In4Pd2RhCa (R-3m)
functional: DFT (r2SCAN)
quadrupole coupling size (Pd): 7.83 MHz
highest NQR line (Pd): 2.35 MHz

Pb2SrTe2Se (Immm)
functional: DFT (PBEsol)
volume: 32.6 Å³/atom

VNiAl (Cmcm)
functional: DFT (r2SCAN)
volume: 12.4 Å³/atom

Bi2CuAuO2S2 (P-4m2)
functional: revTPSS
median energy of the optical transitions: 3.841 eV

C11H15N3O2 (C2/c)
functional: r2SCAN+rVV10
energy above hull: 205 meV/atom
cohesive energy: 4.68 eV/atom
density: 1.41 g/cm³

rhombohedral TiBaO3, +1.5% uniaxial deformation along [11-20], cell otherwise fixed
functional: DFT (r2SCAN)
calculated smallest direct gap: 3.156 eV
experimental value: unstrained TiBaO3 (P4mm): smallest direct gap 3.05 eV (298 K, optical absorption)

VK2Cl4F2 (C2/m)
functional: r2SCAN+U
electron density of states mass: 12 m_e
effective density of conduction states at 300 K: 1e+21 per cm³
distance to the next conduction band of its spin: 0.01 eV
hole mass: 11 m_e
hole density of states mass: 14 m_e
effective density of valence states at 300 K: 1.3e+21 per cm³

BaLaRu2Ge2 (P4mm)
functional: DFT (r2SCAN)
lattice constant a: 4.350 Å
lattice constant c: 7.886 Å
density: 6.941 g/cm³
mean distance to the nearest neighbour: 2.729 Å

Au5Ni4 (I4/mmm)
functional: WC
remark: doubtful
spin polarisation near the Fermi level: -62.01 %

Sc5CoIn4 (P4/mmm)
functional: DFT (r2SCAN)
states at the Fermi level: 0.43 per eV per atom

WBa2O5 (Pnma), vacant O site, on the 4a site, fractional coordinates 0, 0, 0
functional: r2SCAN with HSE06 band edges
remark: further charges may be stable
emission width at 300 K (hole capture at charge +1): 0.70 eV

AlNiPt2 (Fm-3m)
functional: DFT (r2SCAN)
mean Bader charge (Pt): -1.26 e
mean Bader charge (Ni): 0.32 e
mean Bader charge (Al): 2.20 e